formula & space group & case & theory & remark & result & expt. \\
\hline
SrZnSi & P6$_{3}$/mmc, #194 & - & r²SCAN & - & energy above hull 13 meV/atom; cohesive energy 3.15 eV/atom; states at Fermi level 0.26 per eV per atom; unenhanced Sommerfeld coefficient 1.86 mJ/(mol K²); density 4.19 g/cm³ & SrZnSi (Ni2In type, P63/mmc): density 4.13 g/cm³ (direct density measurement) \\
Y$_{2}$SiSe & R$\bar{3}$m, #166 & - & r²SCAN & - & energy above hull 28 meV/atom; cohesive energy 5.37 eV/atom; states at Fermi level 0.15 per eV per atom; unenhanced Sommerfeld coefficient 1.36 mJ/(mol K²); density 4.75 g/cm³ & - \\
Na$_{2}$Zn$_{2}$Si$_{2}$O$_{7}$ & Ama2, #40 & - & r²SCAN & - & isochoric heat capacity (50 K) 39 J/(mol K); isochoric heat capacity (100 K) 104 J/(mol K); isochoric heat capacity (200 K) 186 J/(mol K); isochoric heat capacity (298 K) 231 J/(mol K); isochoric heat capacity (600 K) 291 J/(mol K); isochoric heat capacity (1000 K) 311 J/(mol K) & - \\
Pt$_{2}$As & C2/m, #12 & - & r²SCAN & - & energy above hull 78 meV/atom; cohesive energy 4.97 eV/atom; states at Fermi level 0.30 per eV per atom; unenhanced Sommerfeld coefficient 2.16 mJ/(mol K²); density 14.95 g/cm³; formation energy with spin-orbit coupling -0.195 eV/atom & - \\
PbCoS$_{2}$ & P4/nmm, #129 & - & PBEsol+DMFT & - & electronic heat capacity coefficient γ 24.372 mJ/(mol K²) & - \\
chromium germanium carbide (Cr2GeC) & R$\bar{3}$m, #166 & - & r²SCAN & - & energy above hull 27 meV/atom; cohesive energy 4.63 eV/atom; states at Fermi level 0.59 per eV per atom; unenhanced Sommerfeld coefficient 5.52 mJ/(mol K²); density 6.49 g/cm³ & Cr2GeC (Cr2AlC type, P63/mmc): Sommerfeld coefficient 26.12 mJ/(mol K²) (specific heat); Cr2GeC (P63/mmc): density 6.88 g/cm³ (theoretical density from lattice parameters) \\
Ni$_{2}$ZrSb & P6$_{3}$/mmc, #194 & - & r²SCAN & - & energy above hull 30 meV/atom; cohesive energy 4.97 eV/atom; states at Fermi level 0.71 per eV per atom; unenhanced Sommerfeld coefficient 6.68 mJ/(mol K²); density 8.68 g/cm³; formation energy with spin-orbit coupling -0.584 eV/atom & - \\
SrPd$_{2}$AsP$_{3}$ & Imm2, #44 & - & PBEsol+DMFT & - & electronic heat capacity coefficient γ 2.884 mJ/(mol K²) & - \\
SrNbO$_{3}$ & Pnma, #62 & - & r²SCAN & - & energy above hull 0.0 meV/atom; cohesive energy 6.45 eV/atom; states at Fermi level 0.26 per eV per atom; unenhanced Sommerfeld coefficient 3.05 mJ/(mol K²); density 5.80 g/cm³ & - \\
a-Si$_{0.66}$Al$_{0.34}$O$_{1.544}$N$_{0.191}$ & - & - & r²SCAN+rVV10 & a learned potential made the glass & vibrational entropy at 300 K 1.62 k_B per atom; zero-point energy 101 meV/atom & - \\
CsK$_{2}$Ho(PO$_{4}$)$_{2}$ & P$\bar{3}$m1, #164 & - & r²SCAN & - & vibrational entropy (50 K) 42 J/(mol K); vibrational entropy (100 K) 120 J/(mol K); vibrational entropy (200 K) 248 J/(mol K); vibrational entropy (298 K) 342 J/(mol K); vibrational entropy (600 K) 542 J/(mol K); vibrational entropy (1000 K) 708 J/(mol K) & - \\
CoNi$_{2}$InC & P4/mmm, #123 & - & r²SCAN & - & energy above hull 98 meV/atom; cohesive energy 4.81 eV/atom; states at Fermi level 0.43 per eV per atom; unenhanced Sommerfeld coefficient 5.10 mJ/(mol K²); density 8.91 g/cm³ & - \\
YPt$_{2}$Sn$_{2}$ & P4/nmm, #129 & - & r²SCAN & - & energy above hull 123 meV/atom; cohesive energy 5.23 eV/atom; states at Fermi level 0.49 per eV per atom; unenhanced Sommerfeld coefficient 5.75 mJ/(mol K²); density 10.94 g/cm³; formation energy with spin-orbit coupling -0.804 eV/atom & - \\
CoNi2B & Cmcm & - & PBEsol+DMFT & - & electronic heat capacity coefficient γ 22.040 mJ/(mol K²) & - \\
Ni2AuZn & Pmmn & (100) surface, 8.5 Å film & PBEsol+DMFT & doubtful: the cells may differ in a second way, such as a distortion that only some of them made, so their differences needn't come from the stated change & electronic heat capacity coefficient γ 20.152 mJ/(mol K²) & - \\
Sn2V2SSe7 & P3m1 & - & PBEsol+DMFT & - & electronic heat capacity coefficient γ 31.27 mJ/(mol K²) & - \\
Ca2PtSi2 & P4/mbm & - & r²SCAN & - & energy above hull 81 meV/atom; cohesive energy 4.64 eV/atom; states at Fermi level 0.35 per eV per atom; unenhanced Sommerfeld coefficient 4.15 mJ/(mol K²); density 5.56 g/cm³; formation energy with spin-orbit coupling -0.797 eV/atom & - \\
Hf$_{3}$NiRh$_{2}$Ga$_{3}$ & P$\bar{6}$2m, #189 & - & r²SCAN & - & energy above hull 0.0 meV/atom; cohesive energy 5.61 eV/atom; states at Fermi level 0.40 per eV per atom; unenhanced Sommerfeld coefficient 8.46 mJ/(mol K²); density 11.57 g/cm³; formation energy with spin-orbit coupling -0.816 eV/atom & - \\
Ag$_{4}$Zn$_{5}$ & I4/mmm, #139 & - & r²SCAN & - & energy above hull 26 meV/atom; cohesive energy 2.12 eV/atom; states at Fermi level 0.24 per eV per atom; unenhanced Sommerfeld coefficient 5.22 mJ/(mol K²); density 9.07 g/cm³ & - \\
LaPd4Ga2Al & R-3m & - & r²SCAN & - & energy above hull 61 meV/atom; cohesive energy 4.50 eV/atom; states at Fermi level 0.50 per eV per atom; unenhanced Sommerfeld coefficient 9.44 mJ/(mol K²); density 8.59 g/cm³ & - \\
Ti$_{3}$Ta$_{3}$Ge$_{4}$ & Amm2, #38 & - & r²SCAN & - & energy above hull 0.0 meV/atom; cohesive energy 5.94 eV/atom; states at Fermi level 0.33 per eV per atom; unenhanced Sommerfeld coefficient 7.7 mJ/(mol K²); density 10.06 g/cm³; formation energy with spin-orbit coupling -0.597 eV/atom & - \\
MnCo & Pm$\bar{3}$m, #221 & - & r²SCAN, quasi-harmonic to first order, at constant pressure, with the electrons' part, if any & - & heat capacity at constant pressure at 300 K by r2SCAN 46.6 J/(mol K) & - \\
Ni$_{12}$CuSb$_{3}$ & P4/mmm, #123 & - & r²SCAN & - & energy above hull 34 meV/atom; cohesive energy 4.27 eV/atom; states at Fermi level 0.40 per eV per atom; unenhanced Sommerfeld coefficient 15.0 mJ/(mol K²); density 9.71 g/cm³; formation energy with spin-orbit coupling -0.059 eV/atom & - \\
Cu5Ni & P4/mmm & - & PBEsol+DMFT & - & electronic heat capacity coefficient γ 8.586 mJ/(mol K²) & - \\
Er$_{11}$In$_{6}$Ge$_{4}$ & I4/mmm, #139 & - & r²SCAN & - & energy above hull 0.0 meV/atom; states at Fermi level 0.38 per eV per atom; unenhanced Sommerfeld coefficient 18.7 mJ/(mol K²); density 9.03 g/cm³ & - \\
VMoPt$_{14}$ & P4/mmm, #123 & - & r²SCAN & - & energy above hull 20 meV/atom; cohesive energy 5.86 eV/atom; states at Fermi level 1.00 per eV per atom; unenhanced Sommerfeld coefficient 37.8 mJ/(mol K²); density 19.74 g/cm³; formation energy with spin-orbit coupling -0.227 eV/atom & - \\
V$_{3}$Mo$_{3}$B$_{4}$ & Amm2, #38 & - & r²SCAN & - & energy above hull 0.0 meV/atom; cohesive energy 6.24 eV/atom; states at Fermi level 0.47 per eV per atom; unenhanced Sommerfeld coefficient 11.1 mJ/(mol K²); density 7.62 g/cm³ & - \\
FeSi-type chromium monogermanide (CrGe) & - & - & PBEsol+DMFT & - & electronic heat capacity coefficient γ 13.342 mJ/(mol K²) & - \\
Ba$_{6}$Pt$_{3}$Bi & P2$_{1}$/m, #11 & - & r²SCAN & - & energy above hull 37 meV/atom; cohesive energy 4.01 eV/atom; states at Fermi level 0.49 per eV per atom; unenhanced Sommerfeld coefficient 11.6 mJ/(mol K²); density 6.89 g/cm³; formation energy with spin-orbit coupling -0.808 eV/atom & - \\
AgIn$_{3}$ & P4/mmm, #123 & - & r²SCAN & - & energy above hull 53 meV/atom; cohesive energy 2.51 eV/atom; states at Fermi level 0.36 per eV per atom; unenhanced Sommerfeld coefficient 3.36 mJ/(mol K²); density 8.08 g/cm³ & - \\
amorphous 76SnO$_{2}$·24ZnO & - & - & r²SCAN+rVV10 & a learned potential made the glass & vibrational entropy at 300 K 2.45 k_B per atom; zero-point energy 66.7 meV/atom & - \\
CaAl$_{2}$Si$_{2}$ & I4/mmm, #139 & - & r²SCAN & - & energy above hull 116 meV/atom; cohesive energy 3.96 eV/atom; states at Fermi level 0.28 per eV per atom; unenhanced Sommerfeld coefficient 3.30 mJ/(mol K²); density 2.63 g/cm³ & CaAl2Si2 (CaAl2Si2 type, P-3m1): Sommerfeld coefficient 0.52 mJ/(mol K²) (relaxation calorimetry) \\